crystal; symmetry; method; remark; result
pyrite-type platinum diarsenide; -; PBEsol; -; "volume of the unit cell 214.5 Å³; number of formula units Z 4"
AlInGaAs₃; Cc; GFN1-xTB (tight binding); -; "volume of the unit cell 564.3 Å³; number of atoms in the cell 24; volume per atom 23.51 Å³"
In₂SnGeO₇; Cm; PBEsol; -; unit cell volume (22 atoms) 303.9 Å³
TiTa2AsN; Cmcm; PBE; -; "volume of the unit cell 283.4 Å³; number of atoms in the cell 20"
K₂HgO₂; I4/mmm; PBEsol; -; "unit-cell volume (10 atoms) 211.3 Å³; volume per atom 21.13 Å³"
Ba₂ZnZrSe₅; Cmc2₁; r2SCAN+rVV10; -; unit cell volume (Z = 4) 999.0 Å³
TiAgZn₆; P4/mmm; r2SCAN; -; "unit cell volume 118.1 Å³; number of formula units Z 1"
Ca₂VBr₃Cl₃; P2/m; PBE; -; "unit cell volume 588.6 Å³; number of atoms in the cell 18; volume per atom 32.70 Å³"
CaSr₂As₂; P3̄m1; LDA; -; "conventional cell volume 145.0 Å³; number of atoms in the cell 5"
ordered Ga₀.₂Al₀.₈Sb; Cm; AM05; -; "conventional cell volume 587.3 Å³; number of atoms in the cell 20"
Bi₃O₄Br; P4/mmm; r2SCAN+rVV10; -; volume of the conventional unit cell (Z = 1) 143.1 Å³
tetragonal Nb₅Ge₃; -; SCAN; -; unit cell volume (32 atoms) 528.0 Å³
ZrSiO4; P63mc; PET-OMat-S (machine-learned potential); -; "cell volume V 285.1 Å³; number of atoms in the cell 12"
ThNbO₄F; Pnma; r2SCAN; -; "cell volume (Z = 4) 472.6 Å³; volume per atom 16.88 Å³"
BaSrInRh₃O₈; R3m; HSE06; -; "volume of the unit cell (hexagonal axes) 613.4 Å³; number of formula units Z 3"
Ni₁₂SnB₅; Immm; r2SCAN; -; unit cell volume (Z = 2) 345.2 Å³
AgMoPO₄F₂; P1̄; r2SCAN+rVV10; -; cell volume V (Z = 8) 963.4 Å³
Ca₂NI; P6₃/mmc; r2SCAN; -; conventional cell volume (Z = 2) 182.0 Å³
TiTa3N4; P-6m2; PET-OMAD-S (machine-learned potential); -; unit cell volume (Z = 1) 82.99 Å³
KLuO2; R-3m; PBEsol; -; volume of the conventional unit cell (hexagonal axes, 12 atoms) 180.8 Å³
AcZnAsO; P4/nmm; HSE06; -; unit cell volume (Z = 2) 163.3 Å³
Ti₃MoCu₂; P4/mmm; r2SCAN; -; "unit-cell volume 88.81 Å³; number of atoms in the cell 6"
Y₂FeAl₅Ga; I4mm; r2SCAN; doubtful; "unit cell volume (Z = 2) 330.8 Å³; volume per atom 18.38 Å³"
YHfZr₂N₄; Cmmm; r2SCAN; -; "cell volume V 199.2 Å³; number of atoms in the cell 16"